DFT results

[r2SCAN+rVV10] Cd31Be8RuTe40 in P1, #1: unit cell volume = 2524 Å³, number of formula units Z = 1
[r2SCAN] Nb4Ga3 in P6/mmm, #191: unit cell volume = 114.8 Å³, number of formula units Z = 1, volume per atom = 16.39 Å³
[MACE-MPA-0+D3(BJ) (machine-learned potential)] BaCaZnBiAs in Cmc21, #36: unit cell volume = 582.3 Å³, number of formula units Z = 4
[PBEsol] VNiAu in Imm2, #44: unit cell volume (6 atoms) = 79.52 Å³
[r2SCAN] Au2BiSn in P-6m2, #187: unit cell volume = 98.06 Å³, number of atoms in the cell = 4, volume per atom = 24.52 Å³
[PBE+U] In2Mn2Ga2O9 in Pbam, #55: unit cell volume = 363.9 Å³, number of atoms in the cell = 30, volume per atom = 12.13 Å³
[r2SCAN] Ce5YN6 in C2/m, #12: unit cell volume = 385.9 Å³, number of atoms in the cell = 24, volume per atom = 16.08 Å³
[r2SCAN] NaLaCu2P2 in P-3m1, #164: unit cell volume = 114.5 Å³, number of atoms in the cell = 6
[vdW-DF3-opt2] Co2Si (dicobalt silicide) in Pnma, #62: unit cell volume (12 atoms) = 125.4 Å³
[r2SCAN] Rb2NiF6 (rubidium hexafluoronickelate(IV)) in Fm-3m, #225: unit cell volume = 594.0 Å³, number of atoms in the cell = 36
[PBEsol] PtAg3Zn4 in P4/mmm, #123: unit cell volume (8 atoms) = 118.9 Å³
[WC] Sc3LaN in Pm-3m, #221: unit cell volume = 98.17 Å³, number of formula units Z = 1
[HSE06] Mg3V2O8 (magnesium orthovanadate) in Cmce, #64: unit cell volume (Z = 4) = 572.2 Å³
[r2SCAN] La6IrO12 in R-3, #148: unit cell volume (hexagonal axes) = 913.4 Å³, number of atoms in the cell = 57
[AM05] V4FeW3 in Im-3m, #229: unit cell volume (Z = 2) = 215.1 Å³
[PBEsol] CuInSe2 (copper indium diselenide) in P-4m2, #115: unit cell volume (Z = 1) = 96.33 Å³
[r2SCAN] CaSc2Ti2Rh5 in P4/mmm, #123: unit cell volume (10 atoms) = 165.7 Å³
[PBEsol] Ta8NbWC10 in P2/m, #10: unit cell volume (20 atoms) = 217.8 Å³, volume per atom = 10.89 Å³
[r2SCAN+rVV10] NaAlBr4 (sodium tetrabromoaluminate) in Cmcm, #63: unit cell volume (Z = 4) = 774.0 Å³
[r2SCAN] VCrMnIr in F-43m, #216: unit cell volume (16 atoms) = 217.9 Å³
[r2SCAN+rVV10] NaCu2InI6 in C2/m, #12: unit cell volume = 664.8 Å³, number of formula units Z = 2, volume per atom = 33.24 Å³
[SevenNet-l3i5 (machine-learned potential)] RuCuAl4 in I422, #97: unit cell volume (Z = 2) = 187.1 Å³
[MACE-MPA-0 (machine-learned potential)] calcite-type indium orthoborate: unit cell volume (hexagonal axes, Z = 6) = 326.6 Å³
[r2SCAN] FePt4 in R-3m, #166: unit cell volume (hexagonal axes) = 222.0 Å³, number of atoms in the cell = 15